| compound | symmetry | method | result |
|---|---|---|---|
| SnTeHBr | R3m | r²SCAN+D3(BJ) | cell volume V (hexagonal axes, 12 atoms) 279.2 Å³; volume per atom 23.27 Å³ |
| SiGe | Iba2 | GGA-PBEsol | cell volume V 308.1 Å³; number of formula units Z 8 |
| Zn2HgCd3S6 | Cm, no. 8 | r²SCAN | cell volume V 563.3 Å³; number of formula units Z 2 |
| Tl2HgBr4 | C2/m | PET-MAD-S 1.6 (machine-learned potential) | cell volume V 487.4 Å³; number of formula units Z 2 |
| NiCaGe | P4/nmm, no. 129 | WC | cell volume V 111.5 Å³; number of atoms in the cell 6; volume per atom 18.59 Å³ |
| BS | Fmm2 | rVV10 | cell volume V 224.3 Å³; number of atoms in the cell 16 |
| AlNb3 | P4/mmm, no. 123 | GGA-PBEsol | cell volume V 68.23 Å³; number of atoms in the cell 4 |
| L10 AuCu | P4/mmm, no. 123 | GGA-PBE | cell volume V (2 atoms) 30.00 Å³ |
| WNb2O8 | Cmmm, no. 65 | PET-OMat-S (machine-learned potential) | cell volume V (Z = 2) 273.0 Å³; volume per atom 12.41 Å³ |
| η-Mn3N2 | I4/mmm | r²SCAN | cell volume V 105.8 Å³; number of formula units Z 2 |
| Ga2Cu2Se3S | C2, no. 5 | HSE | cell volume V 341.0 Å³; number of formula units Z 2 |
| Cd6MgO7 | Imm2, no. 44 | GGA-PBEsol | cell volume V (28 atoms) 432.1 Å³ |